DFT-r2SCAN gives Rb(H2SeO3)(HSeO3) (P2_12_12_1) a bulk/shear modulus ratio of 1.76, a speed of sound (longitudinal) of 3.10 km/s, a transverse acoustic velocity of 1.76 km/s, a mean acoustic wave velocity of 1.96 km/s, a T_Debye of 243 K and a κ_min of 0.64 W/(m K).
DFT-r2SCAN predicts that Ti6Sn2N (P-3m1) (remark: metallic, and in good metals electrons carry most of the heat) has a bulk/shear modulus ratio of 3.03, a speed of sound (longitudinal) of 5.54 km/s, a transverse acoustic velocity of 2.65 km/s, a mean acoustic wave velocity of 2.98 km/s, a T_Debye of 351 K and a κ_min of 0.94 W/(m K).
DFT-r2SCAN predicts that glaserite-type K3HoV2O8 has a bulk/shear modulus ratio of 1.87, a speed of sound (longitudinal) of 4.78 km/s, a transverse acoustic velocity of 2.67 km/s, a mean acoustic wave velocity of 2.97 km/s, a T_Debye of 350 K and a κ_min of 0.88 W/(m K).
DFT-r2SCAN gives Ca3AlP3 (P21/c) a bulk/shear modulus ratio of 1.69, a speed of sound (longitudinal) of 6.32 km/s, a transverse acoustic velocity of 3.63 km/s, a mean acoustic wave velocity of 4.04 km/s, a T_Debye of 420 K and a κ_min of 0.93 W/(m K).
DFT-r2SCAN predicts that γ-Y2Si2O7 (P21/c) has a bulk/shear modulus ratio of 2.16, a speed of sound (longitudinal) of 7.56 km/s, a transverse acoustic velocity of 4.04 km/s, a mean acoustic wave velocity of 4.52 km/s, a T_Debye of 573 K and a κ_min of 1.6 W/(m K).
DFT-r2SCAN gives Zr6InBi (Amm2) (remark: metallic, and in good metals electrons carry most of the heat) a bulk/shear modulus ratio of 2.26, a speed of sound (longitudinal) of 4.45 km/s, a transverse acoustic velocity of 2.34 km/s, a mean acoustic wave velocity of 2.62 km/s, a T_Debye of 275 K and a κ_min of 0.63 W/(m K).
DFT-r2SCAN predicts that Cu6MnTaS8 (P-4m2) has a bulk/shear modulus ratio of 1.70, a speed of sound (longitudinal) of 4.14 km/s, a transverse acoustic velocity of 2.38 km/s, a mean acoustic wave velocity of 2.64 km/s, a T_Debye of 289 K and a κ_min of 0.67 W/(m K).
DFT-r2SCAN gives ScIn(AsO4)2 (I-4m2) a bulk/shear modulus ratio of 2.29, a speed of sound (longitudinal) of 6.97 km/s, a transverse acoustic velocity of 3.66 km/s, a mean acoustic wave velocity of 4.10 km/s, a T_Debye of 536 K and a κ_min of 1.5 W/(m K).
DFT-r2SCAN predicts that ScSbO4 (Cmmm) has a bulk/shear modulus ratio of 1.92, a speed of sound (longitudinal) of 7.78 km/s, a transverse acoustic velocity of 4.31 km/s, a mean acoustic wave velocity of 4.80 km/s, a T_Debye of 627 K and a κ_min of 1.8 W/(m K).
r2SCAN+rVV10 gives BaP (Pbca) a bulk/shear modulus ratio of 2.57, a speed of sound (longitudinal) of 3.69 km/s, a transverse acoustic velocity of 1.87 km/s, a mean acoustic wave velocity of 2.10 km/s, a T_Debye of 196 K and a κ_min of 0.41 W/(m K).
DFT-r2SCAN gives TbMoO4Br (P-1) a bulk/shear modulus ratio of 2.56, a speed of sound (longitudinal) of 4.00 km/s, a transverse acoustic velocity of 2.03 km/s, a mean acoustic wave velocity of 2.27 km/s, a T_Debye of 260 K and a κ_min of 0.66 W/(m K).
DFT-r2SCAN gives Pd8Cu (I4/mmm) (remark: metallic, and in good metals electrons carry most of the heat) a bulk/shear modulus ratio of 3.38, a speed of sound (longitudinal) of 4.62 km/s, a transverse acoustic velocity of 2.13 km/s, a mean acoustic wave velocity of 2.40 km/s, a T_Debye of 292 K and a κ_min of 0.83 W/(m K).
r2SCAN+rVV10 predicts that C11H19NO4 (P1) has a bulk/shear modulus ratio of 1.79, a speed of sound (longitudinal) of 4.15 km/s, a transverse acoustic velocity of 2.35 km/s, a mean acoustic wave velocity of 2.61 km/s, a T_Debye of 386 K and a κ_min of 1.2 W/(m K).
r2SCAN+rVV10 predicts that MgHg4S5 (I-4m2) has a bulk/shear modulus ratio of 4.29, a speed of sound (longitudinal) of 3.50 km/s, a transverse acoustic velocity of 1.48 km/s, a mean acoustic wave velocity of 1.67 km/s, a T_Debye of 170 K and a κ_min of 0.42 W/(m K).
DFT-r2SCAN gives CaNi2Ga3 (Cmcm) (remark: metallic, and in good metals electrons carry most of the heat) a bulk/shear modulus ratio of 2.11, a speed of sound (longitudinal) of 5.00 km/s, a transverse acoustic velocity of 2.69 km/s, a mean acoustic wave velocity of 3.01 km/s, a T_Debye of 354 K and a κ_min of 0.90 W/(m K).
r2SCAN+rVV10 predicts that C4H6N2O4 (P-1) has a bulk/shear modulus ratio of 2.26, a speed of sound (longitudinal) of 4.33 km/s, a transverse acoustic velocity of 2.29 km/s, a mean acoustic wave velocity of 2.56 km/s, a T_Debye of 372 K and a κ_min of 1.2 W/(m K).
DFT-r2SCAN predicts that Co3VSe4 (R3m) has a bulk/shear modulus ratio of 1.67, a speed of sound (longitudinal) of 3.55 km/s, a transverse acoustic velocity of 2.05 km/s, a mean acoustic wave velocity of 2.27 km/s, a T_Debye of 246 K and a κ_min of 0.56 W/(m K).
DFT-r2SCAN gives Ni5Ir4 (I4/mmm) (remark: metallic, and in good metals electrons carry most of the heat) a bulk/shear modulus ratio of 1.99, a speed of sound (longitudinal) of 5.25 km/s, a transverse acoustic velocity of 2.88 km/s, a mean acoustic wave velocity of 3.21 km/s, a T_Debye of 413 K and a κ_min of 1.1 W/(m K).
DFT-r2SCAN gives TaV3C (Pnma) (remark: metallic, and in good metals electrons carry most of the heat) a bulk/shear modulus ratio of 1.81, a speed of sound (longitudinal) of 6.73 km/s, a transverse acoustic velocity of 3.80 km/s, a mean acoustic wave velocity of 4.22 km/s, a T_Debye of 547 K and a κ_min of 1.5 W/(m K).
DFT-r2SCAN gives Ta2FeSi2 (C2/m) (remark: metallic, and in good metals electrons carry most of the heat) a bulk/shear modulus ratio of 1.64, a speed of sound (longitudinal) of 5.86 km/s, a transverse acoustic velocity of 3.39 km/s, a mean acoustic wave velocity of 3.77 km/s, a T_Debye of 465 K and a κ_min of 1.2 W/(m K).
When CuI (zincblende, F-43m) is measured, the longitudinal speed of sound is 2.797 km/s (single crystal, 300 K, Hill average of single-crystal constants, ultrasonic pulse) and the Debye temperature is 181 K. r2SCAN+rVV10 predicts that wurtzite CuI has a bulk/shear modulus ratio of 3.04, a speed of sound (longitudinal) of 3.39 km/s, a transverse acoustic velocity of 1.62 km/s, a mean acoustic wave velocity of 1.82 km/s, a T_Debye of 181 K and a κ_min of 0.41 W/(m K).
DFT-r2SCAN predicts that CsYbP2O7 (P2_1/c) has a bulk/shear modulus ratio of 1.59, a speed of sound (longitudinal) of 4.29 km/s, a transverse acoustic velocity of 2.51 km/s, a mean acoustic wave velocity of 2.78 km/s, a T_Debye of 326 K and a κ_min of 0.80 W/(m K).
r2SCAN+rVV10 gives Fe4Te3Se (P1) a bulk/shear modulus ratio of 1.32, a speed of sound (longitudinal) of 2.80 km/s, a transverse acoustic velocity of 1.72 km/s, a mean acoustic wave velocity of 1.89 km/s, a T_Debye of 196 K and a κ_min of 0.42 W/(m K).
r2SCAN+rVV10 predicts that CaSn3Te4 (I4/mmm) has a bulk/shear modulus ratio of 1.66, a speed of sound (longitudinal) of 3.74 km/s, a transverse acoustic velocity of 2.16 km/s, a mean acoustic wave velocity of 2.40 km/s, a T_Debye of 225 K and a κ_min of 0.45 W/(m K).